{"compound": "rhombohedral ScBiS3", "space_group": "R3c", "method": "r²SCAN+SOC", "remark": "The undoped crystal's own electrons and holes change the coefficient by 10 μV/K or more up to 10¹⁸ per cm³ at 900 K, and the second set's often at heavier doping and lower temperature too. Those values hang on the gap, and on giving electrons and holes the same relaxation time. r2SCAN usually makes a gap too narrow. HSE06 gives these bands a gap of 1.61 eV", "undoped conductivity over relaxation time (a, 600 K) [×10¹⁸ per Ω m s]": 6.1e-05, "undoped conductivity over relaxation time (a, 900 K) [×10¹⁸ per Ω m s]": 0.0054, "undoped conductivity over relaxation time (c, 600 K) [×10¹⁸ per Ω m s]": 8.8e-05, "undoped conductivity over relaxation time (c, 900 K) [×10¹⁸ per Ω m s]": 0.0070}
{"compound": "tetragonal Cu2SrO4", "space_group": "I41/a", "method": "r²SCAN+SOC", "remark": "The undoped crystal's own electrons and holes change the coefficient by 10 μV/K or more up to 10¹⁸ per cm³ at 600 K and up to 10¹⁹ at 900 K, and the second set's often at heavier doping and lower temperature too. Those values, of which some even have their sign reversed, hang on the gap, and on giving electrons and holes the same relaxation time. r2SCAN usually makes a gap too narrow. HSE06 gives these bands a gap of 2.30 eV; The holes are so heavy that they may hop rather than move in bands, which the calculation assumes", "undoped conductivity over relaxation time (a, 600 K) [×10¹⁸ per Ω m s]": 0.00081, "undoped conductivity over relaxation time (a, 900 K) [×10¹⁸ per Ω m s]": 0.028, "undoped conductivity over relaxation time (c, 600 K) [×10¹⁸ per Ω m s]": 0.00090, "undoped conductivity over relaxation time (c, 900 K) [×10¹⁸ per Ω m s]": 0.036}
{"compound": "orthorhombic Sc2GeS4", "space_group": "Pnma", "method": "HSE06+SOC", "undoped conductivity over relaxation time (a, 900 K) [×10¹⁸ per Ω m s]": 2.8e-05, "undoped conductivity over relaxation time (b, 900 K) [×10¹⁸ per Ω m s]": 8.8e-05, "undoped conductivity over relaxation time (c, 900 K) [×10¹⁸ per Ω m s]": 4e-05}
{"compound": "rhombohedral AlSiS", "space_group": "R-3m", "method": "HSE06+SOC", "undoped conductivity over relaxation time (a, 900 K) [×10¹⁸ per Ω m s]": 0.0020, "undoped conductivity over relaxation time (c, 900 K) [×10¹⁸ per Ω m s]": 0.00057}